DFT results

* Cu2CdBr4 (I-42m): r2SCAN+rVV10 volume of the unit cell (14 atoms) 364.1 Å³
* AgRa2ReS4O2 (I4/mmm): OFR2 volume of the unit cell 431.5 Å³, number of formula units Z 2, volume per atom 21.57 Å³
* C34H22N6O14Zn4 (P-1): r2SCAN+rVV10 volume of the unit cell (Z = 1) 780.0 Å³
* Au7Hg (R-3m): r²SCAN volume of the unit cell (hexagonal axes) 434.4 Å³, number of atoms in the cell 24, volume per atom 18.10 Å³
* NaSr2SiBr (P4mm): GGA-PBEsol volume of the unit cell 211.4 Å³, number of formula units Z 1
* TiMo3Sn2 (P3m1): r²SCAN volume of the unit cell (78 atoms) 1683 Å³
* delta′-LiAl3 (Pm-3m): GGA-PBEsol volume of the unit cell 64.06 Å³, number of formula units Z 1
* AlBN2 (R3m): SevenNet-0 (machine-learned potential) volume of the unit cell (hexagonal axes) 98.62 Å³, number of atoms in the cell 12, volume per atom 8.219 Å³